VMnCd in I4mm by hybrid DFT (HSE06) -> elastic tensor component C13 101.8 GPa, elastic tensor component C33 183.9 GPa, elastic tensor component C44 92.48 GPa, ν (Hill average) 0.252, polycrystalline longitudinal sound velocity 5.728 km/s, polycrystalline shear wave velocity 3.298 km/s
tetragonal perovskite SnTiO3 in P4mm by rVV10 -> elastic tensor component C13 52.98 GPa, elastic tensor component C33 56.32 GPa, elastic tensor component C44 29.44 GPa, ν (Hill average) 0.275
AuK2H5 in I4mm by PBEsol+D3 -> elastic tensor component C13 11.64 GPa, elastic tensor component C33 26.31 GPa, elastic tensor component C44 8.89 GPa, ν (Hill average) 0.288, polycrystalline longitudinal sound velocity 2.745 km/s, polycrystalline shear wave velocity 1.498 km/s
ordered Cd0.25Zn0.75Se0.75Te0.25 in R3m by DFT (PBEsol) -> elastic tensor component C13 35.27 GPa, elastic tensor component C33 98.13 GPa, elastic tensor component C44 19.74 GPa, ν (Hill average) 0.323, polycrystalline longitudinal sound velocity 3.970 km/s, polycrystalline shear wave velocity 2.031 km/s
SnInAgTe4 in I-4 by DFT (PBEsol) -> elastic tensor component C13 22.18 GPa, elastic tensor component C33 41.11 GPa, elastic tensor component C44 20.00 GPa, ν (Hill average) 0.276, polycrystalline longitudinal sound velocity 2.813 km/s, polycrystalline shear wave velocity 1.565 km/s
Al2CuAsSe2 in I-4m2 by DFT-LDA -> elastic tensor component C13 63.77 GPa, elastic tensor component C33 104.1 GPa, elastic tensor component C44 40.11 GPa, ν (Hill average) 0.322, polycrystalline longitudinal sound velocity 5.168 km/s, polycrystalline shear wave velocity 2.648 km/s
YInS2 in R-3m by DFT (r2SCAN) -> elastic tensor component C13 28.06 GPa, elastic tensor component C33 86.64 GPa, elastic tensor component C44 21.70 GPa, ν (Hill average) 0.268, polycrystalline longitudinal sound velocity 4.347 km/s, polycrystalline shear wave velocity 2.449 km/s
Ag3KRb2Sb2 in R-3m by DFT (PBEsol) -> elastic tensor component C13 12.48 GPa, elastic tensor component C33 38.55 GPa, elastic tensor component C44 8.72 GPa, ν (Hill average) 0.330, polycrystalline longitudinal sound velocity 2.451 km/s, polycrystalline shear wave velocity 1.235 km/s
SrMgOTe in P63mc by vdW-DF2 -> elastic tensor component C13 26.97 GPa, elastic tensor component C33 66.91 GPa, elastic tensor component C44 24.05 GPa, ν (Hill average) 0.274, polycrystalline longitudinal sound velocity 4.285 km/s, polycrystalline shear wave velocity 2.393 km/s
FeMnF6 in R-3, on the lattice of MnNiF6 by DFT (PBEsol) -> elastic tensor component C13 36.26 GPa, elastic tensor component C33 112.5 GPa, elastic tensor component C44 61.45 GPa, largest single-site spin moment (m_max) 3.635 μ_B, ν (Hill average) 0.107, polycrystalline longitudinal sound velocity 4.620 km/s